DFT results

[HSE06] ZnS (zinc sulfide), Hf hopping between interstitial positions, zinc-blende, net charge +4 (remark: In r2SCAN a form with the displaced host atom further from the guest, or the host further rearranged, lies up to 0.3 eV below the lowest compact form; this method missed its lab check): migration energy barrier for 3D percolation = 0.87 eV
[r2SCAN] CuGaCr4Se8 in F-43m, no. 216, T/K = 600: phononic part of the thermal conductivity = 4.8 W m⁻¹ K⁻¹, kL (no isotope scattering) = 4.8 W m⁻¹ K⁻¹, lattice thermal conductivity κL for 100 nm grains = 3.0 W m⁻¹ K⁻¹, phonon thermal diffusivity Dph = 2.4 mm²/s, heat capacity at constant volume (Cv) = 1.97 MJ/(m³ K), heat-capacity-weighted anharmonic phonon linewidth as a percentage of frequency = 2.0
[r2SCAN+rVV10] Ag2IrBr4F2 in C2/m, no. 12: enthalpy of formation = -0.68 eV per atom
[HSE06] RbGdS2 in P63/mmc, no. 194: magnetic moment per atom = 1.75 μ_B/atom
[PBEsol] Sc2SeTe in R3m, no. 160: lowest Γ-point phonon frequency excluding acoustic modes (imaginary reported as negative) = 125.7 cm-1, basal-plane ρe-ph at 300 K = 52.26 μΩ·cm, 300 K lattice-scattering resistivity along c = 83.19 μΩ·cm, electron-phonon coupling constant λ = 0.331, electronic mean free path at T = 300 K = 4.068 nm
[r2SCAN] Y3Fe2Si4 in C2/m, no. 12: average volume per atom = 18.2 Å^3/atom
[r2SCAN] AlSnO3 in P-31m, no. 162: per-axis rms displacement of Al atoms from equilibrium at 298 K = 0.068 Å, per-axis rms displacement of Sn atoms from equilibrium at 298 K = 0.066 Å, per-axis rms displacement of O atoms from equilibrium at 298 K = 0.079 Å
[HSE06] HgSe1−xTex (x = 0.619) in P3221, no. 154, random-alloy phase: calculated bandgap energy = 1.12 eV
[r2SCAN] rhombohedral antimony, biaxial ε∥ = +3%, (10-10) plane: lowest Γ-point phonon frequency excluding acoustic modes (imaginary reported as negative) = 106.4 cm-1
[r2SCAN+rVV10] zincblende cadmium selenide in F-43m, no. 216, (110) face, outermost layer CdSe, subsurface CdSe: calculated surface bandgap Eg = 1.02 eV
[r2SCAN] sternbergite (AgFe2S3) in Cmce: calculated density = 4.24 g/cm³, formation energy ΔEcp relative to the most competing phases = 6 meV/atom, crystal binding energy relative to isolated atoms = 4.01 eV per atom [experiment: density = 4.22 g/cm³ (sternbergite)]
[r2SCAN+rVV10] amorphous boron-carbon (68 at.% B and 32 at.% C, 1.972 g/cc) (remark: a learned potential made the glass): pressure P = -5.3 GPa
[r2SCAN+rVV10] W3Au in Pm-3n, no. 223: enthalpy of formation = 0.37 eV per atom
[r2SCAN] RbCdB3O6 in C2/c, no. 15: hydrostatic pressure coefficient of the energy gap = 74.0 meV/GPa, calculated slope of Eg versus the natural logarithm of volume = -3.02 eV, calculated change in the smallest direct energy gap per unit volumetric strain = -3.49 eV, incompressibility K = 40.8 GPa
[r2SCAN] L11 PtCu in R-3m, no. 166, [11-20] axis strained uniaxially by -1%: DOS within ~0.2 eV of EF = 0.386 states/eV per atom, average vF = 8.125 10⁵ m/s, ΔE vs. the undeformed cell = 1.289 meV/atom, axial stress under uniaxial loading (tensile positive) = -2.838 GPa
[r2SCAN shifted to the HSE06 gap] Rb3AsO3S in P21/m, no. 11: static index of refraction (electronic only) = 1.71, high-frequency dielectric constant = 2.94, n(589 nm) = 1.74, birefringence Δn at long wavelengths = 0.094, birefringence (λ = 589 nm) = 0.107, Abbe coefficient = 35